Simulation summary

crystal	space group	method	result
MoMnFeAl	P4mm	r2SCAN meta-GGA	cell volume V (Z = 1) 49.70 Å³
LaMgNi2Ge2	P-3m1	r2SCAN meta-GGA	volume of the unit cell (6 atoms) 105.7 Å³; volume per atom 17.62 Å³
VCr2	Fd-3m	r2SCAN meta-GGA	unit cell volume (24 atoms) 296.0 Å³
HfZr2Se3Te3	P31m	vdW-DF3-opt1	cell volume 244.0 Å³; number of formula units Z 1